First-principles data

At the PBEsol level, the (001) SnCo2Ge surface (P21/c, No. 14) (8.1 Å film) shows a calculated band gap of 0.00 eV. At the r2SCAN+rVV10 level, Sn2SiS4 (P21/c) shows an elastic constant (C46) of 1.5 GPa. At the r²SCAN level, Ta4Ti2C3As3 (C2/c, No. 15) shows a mean Bader basin volume (Ti) of 9.0 Å³, a mean Bader basin volume (Ta) of 12.5 Å³, a mean Bader basin volume (C) of 12.4 Å³ and a mean Bader basin volume (As) of 20.3 Å³. According to PBEsol, NaAgBaCrV2O8 (P3m1) (remark: doubtful) has a volume of 12.9 Å³/atom. At the r²SCAN level, AuPdBa2 (P4/mmm, No. 123) shows an absorption of a small sphere in water (400 to 700 nm) of 21 μm²/μm³ and an absorption of a small sphere in water (700 to 1350 nm) of 9.6 μm²/μm³. At the r²SCAN level, AgMgY (Pnma, No. 62) shows a field gradient Vzz (Ag) of 10.0 ×10²¹ V/m² and a field gradient's asymmetry (Ag) of 0.62. At the r2SCAN+U+rVV10 level, CrCdCsCl6 (P312, No. 149) shows a mean electron effective mass of 37.00 m_e. According to r²SCAN, Mn2Y3C6 (P63/m, No. 176) has a nearest neighbours (C–C) of 1.36 Å, a nearest neighbours (Mn–C) of 1.82 Å and a nearest neighbours (Y–C) of 2.46 Å. According to r2SCAN+U, WCrBaO6 (C2, No. 5) has a site moments (Cr) of 1.72 μB and a site moments (W) of 0.04 μB. At the SevenNet-0 (machine-learned potential) level, Ni4Nb4SiGe3 (I4mm, No. 107) (+0.75% uniaxial strain along [110]) shows a lowest optical phonon at the zone centre (negative if imaginary) of 55.46 cm⁻¹. At the r²SCAN level, Nb5Al2C3 (R-3m) shows a resistivity at 300 K (a) of 21 μΩ cm and a resistivity at 300 K (c) of 190 μΩ cm. At the a dielectric-dependent hybrid+SOC level, the junction between KTaO3 and YSc0.5In0.5O3 (substrate: SrTiO3(001)) shows a hole barrier from the first layer into the second of -0.130 eV, a calculated first layer's gap of 3.85 eV and a calculated second layer's gap of 6.55 eV. According to r2SCANh, AgHg2BSe4 (Pmn21) has a net magnetic moment of 0.00 μB/atom. At the r²SCAN level, TaO2 (I41/amd, No. 141) shows a shear modulus of 108 GPa, a Young's modulus of 279 GPa, a Poisson ratio of 0.29, a density of 10 g/cm³, a hydrostatic bulk modulus of 199 GPa and a universal anisotropy index of 4.1. Experimentally, TaO2 (tetragonal, P42/mnm) has a density of 10 g/cm³ (298 K). According to r²SCAN, Cr6GaAs (R-3) has a volume of 14.5 Å³/atom. According to r2SCAN+rVV10 with HSE06 band edges, interstitial Hg in ZnHg3S4 (P-43m, No. 215) (remark: further charges may be stable) has a transition level above valence band (+2/+1) of 1.03 eV, a transition level below conduction band (+2/+1) of 0.01 eV, a transition level above valence band (+1/0) of 1.04 eV and a transition level below conduction band (+1/0) of 0.00 eV.